First-principles data

r2SCAN meta-GGA predicts that CaPdAl2 (Pnma) has a conventional cell volume (Z = 8) of 633.3 Å³ and a volume per atom of 19.79 Å³.
r2SCAN meta-GGA gives BaYS2 (R-3m) a conventional cell volume (hexagonal axes, 24 atoms) of 626.4 Å³.
r2SCAN meta-GGA gives ThCoP (P-6m2) a conventional cell volume (Z = 1) of 54.18 Å³.
r2SCAN meta-GGA gives AgS (Cmcm) a conventional cell volume of 527.0 Å³ and a number of atoms in the cell of 24.
N12 gives NbRhAu (I4mm) a conventional cell volume of 97.32 Å³ and a number of formula units Z of 2.
optPBE-vdW predicts that CO2 (C2/c) has a conventional cell volume of 188.4 Å³ and a number of atoms in the cell of 12.
PET-OMat-S (machine-learned potential) predicts that LaYAl2 (P4/mmm) has a conventional cell volume of 101.4 Å³ and a number of atoms in the cell of 4.
DFT (PBEsol) gives Na6Li2HfO6 (P1) a conventional cell volume (Z = 1) of 181.1 Å³ and a volume per atom of 12.08 Å³.
PET-OMat-S (machine-learned potential) gives Pd2Si (P4/nmm) a conventional cell volume of 89.21 Å³ and a number of formula units Z of 2.
HSE06 hybrid DFT gives AlIn2B2As5 (Cm) a conventional cell volume of 410.5 Å³ and a number of formula units Z of 2.
DFT (PBEsol) predicts that BaMoSb2 (I4/mmm) has a conventional cell volume (16 atoms) of 446.2 Å³.
DFT (PBE) gives Sn (P6_3/mmc) a conventional cell volume of 293.8 Å³, a number of atoms in the cell of 8 and a volume per atom of 36.72 Å³.
r²SCAN+D3(BJ) predicts that MgTiS3 (P4mm) has a conventional cell volume of 122.2 Å³, a number of atoms in the cell of 5 and a volume per atom of 24.45 Å³.
SevenNet-l3i5 (machine-learned potential) predicts that WAu (Pm-3m) has a conventional cell volume (Z = 1) of 34.04 Å³ and a volume per atom of 17.02 Å³.
DFT (PBEsol) predicts that wurtzite ZnO (P6_3mc) has a conventional cell volume (Z = 2) of 47.16 Å³.
AM05 gives 2H-CuGaO2 (P6_3/mmc) a conventional cell volume of 88.51 Å³, a number of formula units Z of 2 and a volume per atom of 11.06 Å³.